Simulation summary

[r2SCAN] CeMn26Co27 intermetallic (Pm-3m): largest atomic moment = 3.18 μB, magnetisation = 2.04 T, size of the spin polarisation at Fermi level = 100 %, lead of parallel spins over the best other order = 12 meV per magnetic atom
[r2SCAN] HfV2Ga4 intermetallic (I4/mmm): largest atomic moment = 1.38 μB, magnetisation = 0.00 T, size of the spin polarisation at Fermi level = 0.00 %, lead of parallel spins over the best other order = -95 meV per magnetic atom